At the r²SCAN+rVV10 level, Hf2SnSSe5 (space group P3m1) (-1% biaxial strain in the (0001) plane) shows a calculated E_gap of 0.60 eV.
At the hybrid DFT (HSE06) level, Pt2PdMn3 (space group P3m1) (spins alternating (11-20) planes) shows a calculated E_gap of 0.00 eV.
At the DFT (r2SCAN) level, LaCuAsP (space group I4/mmm) shows a calculated E_gap of 0.00 eV.
According to hybrid DFT (HSE06), Li2InAlSeS3 (space group P1) has a calculated E_gap of 3.78 eV.
At the r²SCAN+rVV10 level, Fr4As2O5 (space group Cm) shows a calculated E_gap of 2.83 eV.
At the hybrid DFT (HSE06) level, LiZrPtGa (space group F-43m) (+4.5% biaxial strain in the (001) plane) shows a calculated E_gap of 1.56 eV.
According to hybrid DFT (HSE06), C10H14AgNO6S (space group P21) has a calculated E_gap of 3.17 eV.
According to r²SCAN+rVV10, K3Sr2NpS6 (space group C2/m) has a calculated E_gap of 0.84 eV.
According to HSE06+D3, γ′-gallium selenide has a calculated E_gap of 1.67 eV. In the lab, GaSe (layered) shows a band gap of 2.05 eV.
According to DFT (r2SCAN), Sc4Pd2In5 (space group P2/m) has a calculated E_gap of 0.00 eV.
According to hybrid DFT (HSE06), ZnPdPt2O6 (space group Cmmm) has a calculated E_gap of 2.18 eV.
According to hybrid DFT (HSE06), BaVF5 (space group P212121) has a calculated E_gap of 3.66 eV.
At the hybrid DFT (HSE06) level, MnFe7 (space group Fm-3m) shows a calculated E_gap of 0.00 eV.
At the M06 level, Zn2Cd3SSe4 (space group Imm2) (+0.75% biaxial strain in the (001) plane) (remark: doubtful: the k-mesh, or the interpolation on it, may be too coarse) shows a calculated E_gap of 2.20 eV.
According to r²SCAN+rVV10, Rb2N3 (space group Fdd2) has a calculated E_gap of 0.00 eV.
According to hybrid DFT (HSE06), SrCaPtCuAl4 (space group C2) (C2 order) has a calculated E_gap of 0.00 eV.
At the DFT (r2SCAN) level, CaPdGa2Ge (space group I4mm) shows a calculated E_gap of 0.00 eV.
At the DFT (r2SCAN) level, SrPd6As4 (space group P-6m2) shows a calculated E_gap of 0.00 eV.
According to hybrid DFT (HSE06), Tl2MnGaO6 (space group P1) has a calculated E_gap of 1.25 eV.
At the hybrid DFT (HSE06) level, PdB2O4 (space group I-42d) shows a calculated E_gap of 2.93 eV.
At the TM level, ZrTiIr6 (space group Fm-3m) (+0.8% uniaxial strain along [001]) shows a calculated E_gap of 0.00 eV.
According to hybrid DFT (HSE06), CmFeAsO (space group P4/nmm) has a calculated E_gap of 1.06 eV.
According to r²SCAN+rVV10, KSn2Sb2 (space group R-3m) has a calculated E_gap of 0.00 eV.
At the hybrid DFT (HSE06) level, C8H14S4 (space group P-1) shows a calculated E_gap of 4.77 eV.